Task: estimate the r²SCAN+rVV10 result for BeGa2Te4 (I-4, #82).
Answer: volume of the conventional unit cell 396.5 Å³, number of formula units Z 2 and volume per atom 28.32 Å³

Task: estimate the PBEsol result for InYTe2 (Cm, #8).
Answer: cell volume (Z = 2) 259.5 Å³

Task: estimate the PBEsol result for SrAl2ZrO6 (R32).
Answer: cell volume V (hexagonal axes, 30 atoms) 307.1 Å³ and volume per atom 10.24 Å³

Q: What does r²SCAN give for Ca4AuZn3 (Pmm2, #25)?
A: The cell volume (Z = 1) is 207.4 Å³.